compound; symmetry; functional; result
RbLaTe4; P4/nbm; r²SCAN+rVV10 shifted to the HSE06 gap; "computed E_onset − E_g 0.91 eV; optical absorption edge at 10 μm⁻¹ (direct transitions only) 2.12 eV; direct optical absorption coefficient α at λ = 589 nm 7.1 per μm; η_max of an ideal 0.5 μm thick solar cell (direct transitions only) 10.8 %"
Sr3SnN; C2/m; r²SCAN+rVV10 shifted to the HSE06 gap; "computed E_onset − E_g 0.28 eV; optical absorption edge at 10 μm⁻¹ (direct transitions only) 1.08 eV; direct optical absorption coefficient α at λ = 589 nm 48 per μm; η_max of an ideal 0.5 μm thick solar cell (direct transitions only) 12.0 %"
Fr4HgAs2; #166; r²SCAN+rVV10 shifted to the HSE06 gap; "computed E_onset − E_g 1.09 eV; optical absorption edge at 10 μm⁻¹ (direct transitions only) 2.30 eV; direct optical absorption coefficient α at λ = 589 nm 7.1 per μm; η_max of an ideal 0.5 μm thick solar cell (direct transitions only) 9.2 %"
TiWO4; Cmmm; r²SCAN+U shifted to the HSE06 gap; "computed E_onset − E_g 0.40 eV; optical absorption edge at 10 μm⁻¹ (direct transitions only) 1.35 eV; η_max of an ideal 0.5 μm thick solar cell (direct transitions only) 4.3 %"